DFT results

With r²SCAN+rVV10, we obtain for a nanosheet of Zr₂TiMoSe₈ (C2/m) (1 ML) a cleavage energy Ecl of 0.37 J m-2.

With LDA, we obtain for RhCo₂NiAl₄ (R-3m) (remark: doubtful: it includes the strain energy of another functional's geometry) a formation energy from the elements of -0.74 eV/atom.

Calculations on BiScS₃ (P2₁/m) with r²SCAN+rVV10 yield a shortest Sc–S bond length of 2.53 Å and a shortest Bi–S bond length of 2.64 Å.

Calculations on MoIr (Pmma) with MACE-MPA-0 (machine-learned potential) yield a formation energy from the elements of -0.29 eV/atom.

Calculations on C substituting for Si at the NiSi(001)/Si(001) interface (impurity sheet density 1.12×10¹⁴ cm⁻²) with r2SCAN (remark: another sort of site lies lower; an idealized interface; this method failed its lab check) yield an n-type Schottky barrier height of 0.64 eV and a hole Schottky barrier height of 0.14 eV.

Calculations on ordered Rb₀.₅Na₂.₅P (Immm) with r²SCAN+rVV10 yield an E above hull of 43 meV per atom, a cohesive energy of 2.10 eV/atom and a D_calc of 1.84 g cm⁻³.

Calculations on C₂₄H₂₄N₄O₄Si (P-1) with r²SCAN+rVV10 yield an E above hull of 201 meV per atom, a cohesive energy of 5.07 eV/atom and a D_calc of 1.43 g cm⁻³.

Calculations on n-type conduction in ordered In₂Se₀.₅S₂.₅ (Pmmn) with HSE06 + SOC yield a thermoelectric power (TEP) at room temperature with doping of 1e+18 per cubic centimetre of -254 μV K⁻¹, a thermoelectric power (TEP) at room temperature with doping of 1e+19 per cubic centimetre of -94 μV K⁻¹ and a thermoelectric power (TEP) at room temperature with doping of 1e+20 per cubic centimetre of -25 μV K⁻¹.

Calculations on Hf2RhIr (Pmmn) with r2SCAN yield a reflectance trough wavelength of 390 nm and a R at the reflectance dip of 39 %.

Calculations on C₂H₁₂N₆O₈S₂Zn (I-42d) with r2SCAN yield a Kurtz–Perry effective second-harmonic generation coefficient dKP of 0.67 pm/V, a maximum SHG coefficient d for parallel pump and harmonic polarizations of 0.92 pm/V and a Miller's rule coefficient Δ of 0.270 pm/V.

Calculations on free holes in La₂ZnTi₂O₈ (P-4m2) with r²SCAN + SOC yield a thermoelectric power (TEP) at room temperature with doping of 1e+18 per cubic centimetre of 663 μV K⁻¹, a thermoelectric power (TEP) at room temperature with doping of 1e+19 per cubic centimetre of 464 μV K⁻¹, a thermoelectric power (TEP) at room temperature with doping of 1e+20 per cubic centimetre of 268 μV K⁻¹ and a thermoelectric power (TEP) at room temperature with doping of 1e+21 per cubic centimetre of 104 μV K⁻¹.

With PBEsol, we obtain for CaCu (Cmcm) a lowest Γ-point phonon frequency excluding acoustic modes (imaginary reported as negative) of 121.4 1/cm, an electron-phonon interaction constant lambda of 0.188 and a mean free path le of conduction electrons at room temperature of 16.43 nm.

With LDA, we obtain for neutral Ge_Sn (site 4 of 5) in Sn₅Ge₂Si₅ (P3m1) (36-atom cell, μi = μi(pure element)) (remark: doubtful: it includes the strain energy of another functional's geometry) an E_form of -0.04 eV.

With r2SCAN, we obtain for ZnTeO₄ (Pnc2) a ⟨q_Bader⟩(Zn) of 1.45 e, a ⟨q_Bader⟩(Te) of 3.42 e and a ⟨q_Bader⟩(O) of -1.22 e.

Calculations on BaHgUBr6 (P-31c) with r²SCAN+rVV10 yield an E above hull of 132 meV per atom, a cohesive energy of 3.60 eV/atom, a D_calc of 4.69 g cm⁻³ and a formation energy per atom including spin-orbit coupling of -1.584 eV/atom.

With r²SCAN+rVV10, we obtain for LiBa₃US₆ (R-3c) an electric field gradient Vzz at Li of -0.053 ×10²¹ V/m², an EFG asymmetry (Li) of 0.00, an absolute value of eQV_zz/h at the lithium nucleus of 0.051 MHz, a Li NQR frequency ν_NQR (highest line) of 0.026 MHz, an electric field gradient Vzz at Ba of 5.86 ×10²¹ V/m² and an EFG asymmetry (Ba) of 0.89.

Calculations on Na₃Co(AsO₄)(BO₃) (P2₁/m) with r²SCAN+U yield a Co 3d orbital occupancy per atom of 7.2, a normalized first moment of the occupied Co 3d projected density of states about the VBM of -1.65 eV, a B 2p orbital occupancy per atom of 1.1, a normalized first moment of the occupied B 2p projected density of states about the VBM of -3.55 eV, an As 4s orbital occupancy per atom of 0.5 and a normalized first moment of the occupied As 4s projected density of states about the VBM of -8.81 eV.

Calculations on BaSr2Au4 (Immm) with r2SCAN yield a real part of the dielectric constant at a wavelength of 633 nm of -2.0 and an Im(ε) at 633 nm of 12.

With HSE06, we obtain for Pt₂InF₈ (C2/m) (ε_biax = +3% in the (010) plane) a calculated Eg of 0.00 eV.

Calculations on Li_Zn in ZnGa₂Se₄ (P-42m) with r²SCAN with HSE06 band edges (remark: further charges may be stable) yield an E_ZPL (electron capture, initial charge 0) of 1.56 eV, a dFC (electron capture, initial charge state 0) of 0.55 eV, an average phonon energy ⟨ħω⟩ for electron trapping at a defect of charge 0 of 22 meV, a lower-bound estimate of the Huang–Rhys parameter S for electron trapping in charge state 0 of 25.3, a classical CC-diagram barrier to nonradiative electron trapping by a defect of charge 0 of 0.46 eV and a luminescence band maximum for radiative capture of an electron by the defect with charge 0 of 1.01 eV.

Calculations on RbTl₂MoCl₈ (P2/m) with r²SCAN+U+rVV10 yield an electric field gradient Vzz at Rb of 2.68 ×10²¹ V/m², an EFG asymmetry (Rb) of 0.78, an absolute value of eQV_zz/h at the rubidium nucleus of 8.66 MHz, a Rb NQR frequency ν_NQR (highest line) of 4.75 MHz, an electric field gradient Vzz at Tl of 8.25 ×10²¹ V/m² and an EFG asymmetry (Tl) of 0.93.

With r2SCAN, we obtain for NbV₃W (C2/m) a K0 of 168 GPa.

With r2SCAN, we obtain for CaPt₄P₂ (P4₂/mnm) a Ca 3d partial density of states at the Fermi level per eV per Ca atom of 0.18, a Pt 5d partial density of states at the Fermi level per eV per Pt atom of 0.34 and a P 3p partial density of states at the Fermi level per eV per P atom of 0.37.

Calculations on Y₂Mg₇ (R-3m) with r2SCAN yield a magnetization M of 0.00 Bohr magnetons per atom.

Calculations on CaMn₂F₁₀ (C2) with r²SCAN+U yield a dE_g/dP of 50.9 meV/GPa, a calculated band gap volume deformation potential of -1.29 eV, a calculated V(∂Eg^dir/∂V) of -1.20 eV, a logarithmic derivative of the magnetic moment with respect to volume of 0.03 and a K of 25.3 GPa.

Calculations on Fe₅Pb (Cmmm) with r2SCAN yield a D(E) averaged from about 0.2 eV below to about 0.2 eV above EF of 0.629 states/eV per atom, a near-EF spin polarization of -49.00 % and a maximum local spin moment of 2.907 μB.

Calculations on Sr₂Fe₃Sb(PO₄)₆ (R3) with r²SCAN+U yield a shortest P–O bond length of 1.51 Å, a shortest Fe–O bond length of 1.94 Å, a shortest Sb–O bond length of 1.96 Å and a shortest Sr–O bond length of 2.53 Å.

With r²SCAN+U shifted to the HSE06 gap, we obtain for YTiSi₂O₇ (C2) a n(589 nm, E ⊥ ab) of 1.76, a nb(589 nm) of 1.79 and a n (E ∥ a, λ = 589 nm) of 1.82.

Calculations on the (12-32) surface plane of Sc₈C₃P₄ (R-3m) with r2SCAN yield a surface energy of 1.11 J m-2.

Calculations on Sc₂S₃ (R-3) with r2SCAN yield a Fröhlich electron-phonon coupling parameter for holes of 1.27, a hole polaron binding energy of 61 meV, a h⁺ polaron eff. mass of 0.83 mₑ and a mean LO phonon frequency ωLO of 47 meV.

With r2SCAN, we obtain for CaBi2RhO6 (P21/c) an average Bader volume of Ca of 11.6 Å³, an average Bader volume of Bi of 18.5 Å³, an average Bader volume of Rh of 10.9 Å³ and an average Bader volume of O of 12.9 Å³.

Calculations on RbTlS₅ (Cm) with r²SCAN+rVV10 shifted to the HSE06 gap yield a refractive index at 32° from [001] at a wavelength of 589 nm of 2.28, a nb(589 nm) of 2.67 and a refractive index at 589 nm for light polarized at 13° to a of 2.70.